{"compound": "HfNi2Ga on O-terminated diamond(001)", "method": "r²SCAN", "interface energy [J/m²]": -3.66}
{"compound": "Nb5Sb4/c-BN (001) contact", "method": "r²SCAN", "interface energy [J/m²]": 4.45}
{"compound": "yttrium monosilicide/aluminum arsenide (110) contact", "method": "r²SCAN", "interface energy [J/m²]": -0.39}
{"compound": "TaIr/SiGe (001) contact", "method": "r²SCAN", "interface energy [J/m²]": 0.66}
{"compound": "TiAl2 on ZnO(10-10)", "method": "r²SCAN", "interface energy [J/m²]": -0.53}
{"compound": "AuIn2/gallium nitride (10-10) contact", "method": "r²SCAN", "interface energy [J/m²]": 1.53}
{"compound": "Ti3Ga on AlGaAs2(001)", "method": "r²SCAN", "interface energy [J/m²]": 0.34}
{"compound": "NbO on InAlAs2(001)", "method": "r²SCAN", "interface energy [J/m²]": -0.56}
{"compound": "antimony/α-Ga2O3 (0001) contact", "method": "r²SCAN", "interface energy [J/m²]": 1.19}
{"compound": "CaPb3 on Ge(110)", "method": "r²SCAN", "interface energy [J/m²]": 0.34}
{"compound": "Zr2Ga/InAlAs2 (001) contact", "method": "r²SCAN", "interface energy [J/m²]": -0.32}
{"compound": "yttrium monotelluride/zinc oxide (000-1) contact", "method": "r²SCAN", "interface energy [J/m²]": -2.75}
{"compound": "vanadium aluminum carbide/CdZnTe2 (001) contact", "method": "r²SCAN", "interface energy [J/m²]": 0.73}
{"compound": "MoPt2Si3/gallium antimonide (001) contact", "method": "r²SCAN", "interface energy [J/m²]": 0.68}
{"compound": "Nb6C5 on c-BN(110)", "method": "r²SCAN", "interface energy [J/m²]": 4.42}
{"compound": "tantalum diboride/InAlAs2 (001) contact", "method": "r²SCAN", "interface energy [J/m²]": 1.37}